r2SCAN predicts that Rh5Cu [P4/mmm] has a volume of the unit cell (Z = 1) of 80.46 Å³. HSE06 predicts that W2Mo2Si7Ge [I4mm] has a volume of the unit cell of 323.8 Å³, a number of formula units Z of 2 and a volume per atom of 13.49 Å³. MS-B86bl gives GaS [Fm-3m] a cell volume (Z = 4) of 144.6 Å³. r2SCAN predicts that CrTiTe4 [C2/m] has a cell volume V of 335.4 Å³ and a number of atoms in the cell of 12. r2SCAN+rVV10 predicts that PoOBr2 [Cmcm] has a volume of the conventional unit cell of 424.0 Å³ and a number of atoms in the cell of 16. PBE predicts that Zn2TeS [P-4m2] has a unit cell volume (4 atoms) of 98.48 Å³ and a volume per atom of 24.62 Å³. HSE06 predicts that Ba3Sc2WO9 [P-3m1] has a unit-cell volume (15 atoms) of 208.8 Å³. MACE-MPA-0 (machine-learned potential) gives Li2Co3SbO8 [R-3m] a unit cell volume (hexagonal axes) of 425.5 Å³, a number of formula units Z of 3 and a volume per atom of 10.13 Å³. r2SCAN gives Ru2Si [P-62m] a unit-cell volume (9 atoms) of 120.7 Å³. r2SCAN predicts that CsCa2SmCu8Si6As2 [P4/mmm] has a unit cell volume of 359.8 Å³, a number of formula units Z of 1 and a volume per atom of 17.99 Å³. vdW-DF3-opt1 gives Ir2CuPtAl4 [C222] a volume of the conventional unit cell of 220.3 Å³ and a number of formula units Z of 2. HSE06 predicts that In3BiPt [Cm] has a volume of the conventional unit cell of 266.6 Å³ and a number of formula units Z of 2.